Computed values

DFT-r2SCAN gives the Mo<sub>3</sub>Os–SiGe(110) interface an interface energy of 0.81 J/m². DFT-r2SCAN predicts that the ZrNi<sub>2</sub>Si<sub>2</sub>–AlN(0001) interface has an interface energy of 2.11 J/m². DFT-r2SCAN gives the Er–GaP(110) interface an interface energy of -2.22 J/m². DFT-r2SCAN predicts that the Rh<sub>3</sub>Se<sub>8</sub>–Si(100) interface has an interface energy of 0.67 J/m². DFT-r2SCAN predicts that the Rh<sub>3</sub>Se<sub>8</sub>–3C-SiC(100) interface has an interface energy of 1.32 J/m². DFT-r2SCAN gives the IrO<sub>2</sub>–Ge(110) interface an interface energy of -1.94 J/m². DFT-r2SCAN predicts that NiSb on 4H-SiC(000-1) has an interface energy of 1.50 J/m². DFT-r2SCAN gives the ScNi<sub>2</sub>Ga–ZnO(0001) interface an interface energy of -1.35 J/m². DFT-r2SCAN predicts that the WB<sub>2</sub>–Si(110) interface has an interface energy of 1.66 J/m². DFT-r2SCAN gives Hf3Si2 on Si(111), with segregated Ag an interface energy of 1.07 J/m². DFT-r2SCAN gives the RhSi–Si(100) interface, with O segregation an interface energy of 0.53 J/m². DFT-r2SCAN gives the YPd<sub>3</sub>–diamond(111) interface an interface energy of 3.58 J/m². DFT-r2SCAN predicts that the Mg–Si(100) interface has an interface energy of 0.758 J/m². DFT-r2SCAN predicts that the La–c-BN(110) interface has an interface energy of 1.86 J/m². DFT-r2SCAN gives the AgZn–Ga<sub>2</sub>AsSb(110) interface an interface energy of 0.48 J/m². DFT-r2SCAN gives the Tb–6H-SiC(000-1) interface an interface energy of 0.15 J/m². DFT-r2SCAN gives the YCu<sub>2</sub>–CdTe(110) interface an interface energy of -0.90 J/m². DFT-r2SCAN gives the PtSi–InP(100) interface an interface energy of 0.74 J/m². DFT-r2SCAN gives the GdB<sub>6</sub>–InAs(110) interface an interface energy of 0.78 J/m². DFT-r2SCAN predicts that Er3Si5 on CdS(0001) has an interface energy of -1.50 J/m². DFT-r2SCAN gives ErH2 on 6H-SiC(000-1) an interface energy of 1.61 J/m². DFT-r2SCAN gives the Mo–AlGaN<sub>2</sub>(0001) interface an interface energy of 2.10 J/m². DFT-r2SCAN gives the HfGe<sub>2</sub>–F-terminated diamond(110) interface an interface energy of -3.23 J/m². DFT-r2SCAN predicts that the MoSi<sub>2</sub>–Ge(100) interface has an interface energy of 2.01 J/m².